{"formula": "Sr3BiAs", "sg": "P2_1/c, no. 14", "xc": "r2SCAN+rVV10", "DOS effective mass m_d* of the conduction band [m₀]": 0.17, "N_c at 300 K [per cm³]": 1.7e+18, "energy of the next conduction band above the lowest one [eV]": 0.60, "hole mass [m₀]": 1.4, "hole density-of-states effective mass [m₀]": 2.8, "effective density of states in the valence band at 300 K [per cm³]": 1.2e+20}
{"formula": "I4/mcm TiSb2(110) on C2/c NdNbO4(010)", "xc": "r2SCAN+rVV10", "minimum distance across the interface d_min [Å]": 1.85, "interface dipole [eV]": 0.82}
{"formula": "RbKNaSb", "sg": "P6_3mc, no. 186", "xc": "r²SCAN", "volume per atom [Å³/atom]": 40}
{"formula": "Ca7PbO4Po4", "sg": "I-42m, no. 121", "xc": "PBEsol", "volume per atom [Å³/atom]": 24}
{"formula": "C24H40N2Si2", "sg": "P-1", "xc": "r2SCAN+rVV10", "2p-projected electron count per N site in the occupied bands": 3.6, "mean energy of the filled nitrogen 2p states measured from the valence band edge [eV]": -2.88, "1s-projected electron count per H site in the occupied bands": 0.7, "mean energy of the filled hydrogen 1s states measured from the valence band edge [eV]": -4.94, "3p-projected electron count per Si site in the occupied bands": 1.7, "mean energy of the filled silicon 3p states measured from the valence band edge [eV]": -2.74}
{"formula": "InAsS3", "sg": "Pnma, no. 62", "xc": "r2SCAN+rVV10", "r.m.s. amplitude of vibration of indium parallel to the a axis at 298 K [Å]": 0.118, "r.m.s. amplitude of vibration of indium parallel to the b axis at 298 K [Å]": 0.095, "rms displacement of In along c at 298 K [Å]": 0.146, "r.m.s. amplitude of vibration of arsenic parallel to the a axis at 298 K [Å]": 0.130, "r.m.s. amplitude of vibration of arsenic parallel to the b axis at 298 K [Å]": 0.107, "rms displacement of As along c at 298 K [Å]": 0.161}
{"formula": "(010) SrB2S4 surface", "sg": "P2_1/c, no. 14", "case": "outermost layer S, subsurface B, from the bulk band edges", "xc": "HSE06", "valence band maximum below the vacuum level [eV]": 6.2}
{"formula": "C16H17N", "sg": "P2_1, no. 4", "xc": "r2SCAN+rVV10", "rate of change of the band gap with pressure [meV/GPa]": -133, "calculated band gap volume deformation potential [eV]": 1.31, "calculated volume deformation potential of the minimum direct band gap [eV]": 1.31, "modulus of hydrostatic compression [GPa]": 9.8}
{"formula": "SrRh4B", "sg": "P6/mmm", "xc": "r²SCAN", "CIE L*": 83, "a* value": -1, "b*": 2, "CIELAB chroma": 2}
{"formula": "Ba12SrAu7", "sg": "R-3", "xc": "r²SCAN", "⟨V_Bader⟩(Ba) [Å³]": 48.7, "⟨V_Bader⟩(Sr) [Å³]": 22.0, "⟨V_Bader⟩(Au) [Å³]": 49.5}
{"formula": "MgGeSe2", "sg": "R-3m", "xc": "r²SCAN", "G [GPa]": 40, "Young's modulus E [GPa]": 100}
{"formula": "Ba2Ag4Ga3Sn", "sg": "P-4m2", "case": "119Sn Mössbauer spectrum", "xc": "r²SCAN", "Sn isomer shift relative to CaSnO3 or SnO2 [mm/s]": 2.12, "quadrupole splitting ΔE_Q of Sn [mm/s]": 1.30, "electric field gradient V_zz at Sn [×10²¹ V/m²]": -15.7, "EFG asymmetry parameter η at the Sn site": 0.00}
{"formula": "Ag2MgF4", "sg": "Cmmm, no. 65", "xc": "HSE06", "calculated smallest direct band-gap energy E_g,dir [eV]": 3.25, "calculated band gap with SOC [eV]": 2.85}
{"formula": "Lu2MnS4", "sg": "Fd-3m", "xc": "r²SCAN", "average Bader charge of Lu [e]": 2.00, "average Bader charge of Mn [e]": 1.29, "average Bader charge of S [e]": -1.32}
{"formula": "BaSr2Mn2Si4O14", "sg": "C2, no. 5", "xc": "r2SCAN+U", "B/G ratio": 2.32, "speed of longitudinal sound waves [km/s]": 6.27, "speed of sound (transverse waves) [km/s]": 3.28, "average sound speed v_avg [km/s]": 3.67, "Debye temp. [K]": 467, "κ_L,min [W m-1 K-1]": 1.3}
{"formula": "YAgAu", "sg": "P4/nmm, no. 129", "xc": "r²SCAN", "intensity reflection coefficient at 450 nm [%]": 52, "intensity reflection coefficient at 550 nm [%]": 50, "intensity reflection coefficient at 633 nm [%]": 49, "intensity reflection coefficient at 650 nm [%]": 49}
{"formula": "MgHfRhGa", "sg": "F-43m, no. 216", "xc": "r²SCAN", "calculated band gap with SOC [eV]": 0.00}
{"formula": "La8As5S3", "sg": "R-3m, no. 166", "xc": "r2SCAN+rVV10", "remark": "metallic, and in good metals electrons carry most of the heat", "B/G ratio": 1.70, "speed of longitudinal sound waves [km/s]": 4.82, "speed of sound (transverse waves) [km/s]": 2.77, "average sound speed v_avg [km/s]": 3.07, "Debye temp. [K]": 302, "κ_L,min [W m-1 K-1]": 0.63}
{"formula": "CuMgCoF6", "sg": "C2/c", "xc": "HSE06", "calculated smallest direct band-gap energy E_g,dir [eV]": 4.01}
{"formula": "La2GeI2", "sg": "R-3m, no. 166", "xc": "r2SCAN+rVV10 shifted to the HSE06 gap", "calculated absorption onset relative to the band gap [eV]": 0.06, "photon energy at which the direct absorption coefficient reaches 10 μm⁻¹ [eV]": 0.80, "α_direct at λ = 589 nm [per μm]": 20, "ideal solar cell efficiency η (thickness L = 0.5 μm, direct absorption) [%]": 22.1}
{"formula": "ReFe2In", "sg": "Fm-3m, no. 225", "case": "on the lattice of MnFe2In", "xc": "r²SCAN", "remark": "doubtful", "net magnetic moment μ [μB per atom]": 1.5}
{"formula": "LaCu2GaSi", "sg": "I4mm, no. 107", "xc": "r²SCAN", "unscreened free-carrier plasma energy ħω_p [eV]": 5.45, "minimum unscreened plasma energy over polarizations [eV]": 5.13, "lowest plasmon energy ħω_pl [eV]": 14.11, "Q_LSP (−ε′/ε″) at 633 nm": 0.11, "absorptance averaged over the solar spectrum in the opaque limit [%]": 44, "daylight transmittance of a 10 nm film [%]": 32}
{"formula": "HfIrCu", "sg": "Cmcm", "case": "+0.8% biaxial strain in the (010) plane", "xc": "vdW-DF3-opt1", "density of electronic states g(E) within roughly 0.2 eV on either side of the Fermi level [states/eV per atom]": 0.564, "strain-induced change in total energy [meV/atom]": 1.362, "average in-plane stress (tensile positive) [GPa]": 2.147}
{"formula": "AgMoBrCl6", "sg": "P1, no. 1", "xc": "r2SCAN+rVV10", "formation energy from the elements [eV/atom]": -0.8}
{"formula": "body-centered tetragonal In(101) deposited on tetragonal AgLaOS(001)", "xc": "r2SCAN+rVV10", "minimum distance across the interface d_min [Å]": 2.69, "interface dipole [eV]": 0.137}
{"formula": "BaMoF6", "sg": "R-3, no. 148", "xc": "PBEsol", "minimum optical phonon frequency ω_min at the Γ point (imaginary modes negative) [1/cm]": 19.95}
{"formula": "Cu2MnSiSe4", "sg": "Pmn21", "xc": "r²SCAN", "r.m.s. amplitude of vibration of copper parallel to the a axis at 298 K [Å]": 0.134, "r.m.s. amplitude of vibration of copper parallel to the b axis at 298 K [Å]": 0.140, "rms displacement of Cu along c at 298 K [Å]": 0.128, "r.m.s. amplitude of vibration of manganese parallel to the a axis at 298 K [Å]": 0.121, "r.m.s. amplitude of vibration of manganese parallel to the b axis at 298 K [Å]": 0.129, "rms displacement of Mn along c at 298 K [Å]": 0.121}
{"formula": "SmPd2Ga2", "sg": "I4/mmm, no. 139", "xc": "r²SCAN", "stiffness coefficient c11 [GPa]": 117, "stiffness coefficient c12 [GPa]": 91.0, "stiffness coefficient c13 [GPa]": 107, "stiffness coefficient c33 [GPa]": 146, "stiffness coefficient c44 [GPa]": 44.7, "stiffness coefficient c66 [GPa]": 18.7}
{"formula": "wollastonite-1A (CaSiO3)", "xc": "r²SCAN", "stiffness coefficient c45 [GPa]": -0.3, "stiffness coefficient c46 [GPa]": 2.1, "stiffness coefficient c56 [GPa]": 0.3}
{"formula": "K3Nb2BiO9", "sg": "P-3m1, no. 164", "xc": "HSE06+BSE", "E_b (lowest direct exciton) [eV]": 0.407, "589 nm refractive index with excitonic contributions included": 2.458}
{"formula": "BaThTe4", "sg": "C2/m, no. 12", "xc": "HSE06", "calculated band gap with SOC [eV]": 0.00}
{"formula": "(112) scheelite-type LaAsO4 surface", "case": "outermost layer O, subsurface O, O and O", "xc": "r²SCAN", "surface energy per unit area [J/m2]": 0.9}